{"formula": "Mg2Fe2ZrTiP6O24", "sg": "R3, No. 146", "xc": "r2SCAN+U", "volume of the conventional unit cell (hexagonal axes) [Å³]": 1333, "number of atoms in the cell": 108}
{"formula": "CrIn8Si7O28", "sg": "Cm, No. 8", "xc": "B3LYP", "volume of the conventional unit cell [Å³]": 1088, "number of formula units Z": 2}
{"formula": "NiHfSc2", "sg": "Cmcm, No. 63", "xc": "DFT (r2SCAN)", "cell volume V (Z = 4) [Å³]": 319.7}
{"formula": "AgSb2Sn", "sg": "P4mm, No. 99", "xc": "hybrid DFT (HSE06)", "conventional cell volume (4 atoms) [Å³]": 97.47, "volume per atom [Å³]": 24.37}
{"formula": "Sc3Ge", "sg": "Pm-3m, No. 221", "xc": "mBEEF", "unit cell volume [Å³]": 81.55, "number of atoms in the cell": 4, "volume per atom [Å³]": 20.39}
{"formula": "InAl3P2As2", "sg": "I212121", "xc": "PET-OMat-S (machine-learned potential)", "conventional cell volume [Å³]": 749.3, "number of formula units Z": 4, "volume per atom [Å³]": 23.42}
{"formula": "BaLa3Mg4", "sg": "Pmmm", "xc": "DFT (r2SCAN)", "conventional cell volume (8 atoms) [Å³]": 269.3, "volume per atom [Å³]": 33.66}
{"formula": "Au2Bi", "sg": "P63/mmc", "xc": "DFT-PBEsol", "volume of the conventional unit cell (6 atoms) [Å³]": 127.4, "volume per atom [Å³]": 21.24}